When Tl4CdI2Br4 [P4/mnc] is calculated with r2SCAN+rVV10, the magnetic moment is 0.00 μB per formula unit.
We ran r2SCAN meta-GGA on TaNiP2 [Pnma] and found that its total magnetic moment is 0.00 μB per formula unit.
We ran HSE06 hybrid DFT on Nb4Mn4Ni4Tl3Ga [P-43m] (remark: not the ground state) and found that its total magnetic moment per formula unit is 14.70 μB.
We ran TM on Fe6SiGe [P4/mmm] and found that its total magnetic moment per formula unit is 10.18 μB.
When Co4Pt5Cd [P4/mmm] is calculated with DFT-LDA (remark: another spin order may be lower), the net moment is 8.60 μB/formula unit.
When Ga2ZrSe4 [R3m] is calculated with r2SCAN+rVV10, the total spin moment is 0.00 μB/formula unit.
We ran r2SCAN meta-GGA on Ba4Bi3 [I-43d] and found that its total magnetic moment is 0.00 μB per formula unit.
We ran r2SCAN meta-GGA on Sr4La3Ge13 [Cmcm] and found that its total magnetic moment per formula unit is 0.00 μB.